| formula | space group | functional | remark | result |
|---|---|---|---|---|
| FeCoSi | P-3m1 | PBE | - | magnetic moment per formula unit 2.89 μB |
| Ba4Ru3O10 | Cmce | optB86b-vdW | in its own antiferromagnetic order | total spin moment 0.00 μB/formula unit |
| TiNb2Ge2 | P4/mbm | r²SCAN | - | net magnetic moment per formula unit 0.00 μB |
| Al3BC | P6_3/mmc | r2SCANh | - | magnetic moment per formula unit 0.00 μB |
| MoMnIr2 | P4/mmm | r²SCAN | - | total magnetic moment per formula unit 1.42 μB |
| Cu3Au-type HfRh3 | - | PBEsol | - | magnetic moment 0.00 μB per formula unit |
| AgPdF6 | P-1 | r²SCAN | - | net magnetic moment 1.00 μB per formula unit |
| BaMgCdAs2 | P4/nmm | HSE06+D3 | - | total magnetic moment 0.00 μB per formula unit |